Calculated properties

Calculations on tetragonal B$_{2}$SO$_{6}$ [I$\bar{4}$2d, #122] with DFT-PBE yield a unit-cell volume (Z = 4) of 372.6 Å³. Calculations on ZrO2 [Pbcn] with DFT-r2SCAN yield a unit-cell volume of 149.5 Å³ and a number of formula units Z of 4. Calculations on TiTaN3 [Pcca] with DFT-r2SCAN yield a unit-cell volume of 885.6 Å³ and a number of formula units Z of 16. Calculations on V2W2O11 [R-3m] with r2SCAN+U yield a unit-cell volume (hexagonal axes) of 640.4 Å³ and a number of formula units Z of 3. With PBE+D3, we obtain for C15 Al$_{2}$Ca a unit-cell volume of 493.2 Å³, a number of formula units Z of 8 and a volume per atom of 20.55 Å³. With SevenNet-l3i5 (machine-learned potential), we obtain for monoclinic AlZn$_{2}$SrGe [C2, #5] a unit-cell volume (Z = 2) of 207.2 Å³ and a volume per atom of 20.72 Å³. Calculations on cubic RhNaRb$_{2}$F$_{6}$ [Fm$\bar{3}$m, #225] with MACE-MPA-0 (machine-learned potential) yield a unit-cell volume of 654.5 Å³, a number of atoms in the cell of 40 and a volume per atom of 16.36 Å³. With rev-vdW-DF2, we obtain for PS2 [P42nm] a unit-cell volume of 680.3 Å³, a number of atoms in the cell of 24 and a volume per atom of 28.35 Å³. With DFT-r2SCAN, we obtain for tetragonal Zn$_{4}$Co$_{12}$C$_{3}$ [P4/mmm, #123] a unit-cell volume of 200.8 Å³ and a number of atoms in the cell of 19. Calculations on γ-CuBr [F-43m] with PET-OMAD-S (machine-learned potential) yield a unit-cell volume (Z = 4) of 174.4 Å³ and a volume per atom of 21.80 Å³. With DFT-r2SCAN, we obtain for hexagonal WSiC$_{2}$ [P6$_{3}$mc, #186] a unit-cell volume (8 atoms) of 93.24 Å³. Calculations on rhombohedral MgLi$_{4}$P$_{2}$ [R$\bar{3}$m, #166] with DFT-r2SCAN yield a unit-cell volume (hexagonal axes, 21 atoms) of 312.9 Å³. With DFT-PBEsol, we obtain for tetragonal Sn$_{4}$CoMn$_{3}$ [P4/mmm, #123] a unit-cell volume of 133.9 Å³ and a number of formula units Z of 1. With PET-OMat-S (machine-learned potential), we obtain for Li4Cl3Br [C2/m] a unit-cell volume of 288.1 Å³ and a number of formula units Z of 2. With r2SCAN+rVV10, we obtain for orthorhombic Ti$_{2}$Se [Pnnm, #58] a unit-cell volume of 578.9 Å³, a number of atoms in the cell of 36 and a volume per atom of 16.08 Å³. With DFT-r2SCAN, we obtain for orthorhombic RhCo$_{2}$Zr$_{6}$ [Immm, #71] a unit-cell volume of 686.2 Å³ and a number of formula units Z of 4. With r2SCAN+rVV10, we obtain for tetragonal GaEuHF$_{4}$ [P4/nmm, #129] a unit-cell volume of 204.8 Å³, a number of atoms in the cell of 14 and a volume per atom of 14.63 Å³. Calculations on monoclinic GaPt$_{2}$Ca$_{8}$ [C2/m, #12] with DFT-r2SCAN yield a unit-cell volume of 662.4 Å³, a number of atoms in the cell of 22 and a volume per atom of 30.11 Å³. With DFT-r2SCAN, we obtain for orthorhombic Ga$_{4}$EuBaO$_{8}$ [Imm2, #44] a unit-cell volume (Z = 2) of 408.0 Å³. Calculations on hexagonal CaGe$_{2}$ [P6$_{3}$mc, #186] with PET-OMat-S (machine-learned potential) yield a unit-cell volume of 144.7 Å³ and a number of formula units Z of 2. Calculations on hexagonal AlGaAg$_{2}$O$_{4}$ [P$\bar{6}$m2, #187] with DFT-r2SCAN yield a unit-cell volume (16 atoms) of 183.8 Å³. Calculations on SrMgAg2In2 [P-3m1] with PET-OMat-S (machine-learned potential) yield a unit-cell volume of 152.9 Å³, a number of atoms in the cell of 6 and a volume per atom of 25.48 Å³. With DFT (LDA), we obtain for rock-salt VC [Fm-3m] a unit-cell volume of 68.40 Å³, a number of atoms in the cell of 8 and a volume per atom of 8.550 Å³. With HISS, we obtain for tetragonal NbHfTi$_{2}$C$_{4}$ [P4mm, #99] a unit-cell volume of 86.61 Å³, a number of atoms in the cell of 8 and a volume per atom of 10.83 Å³.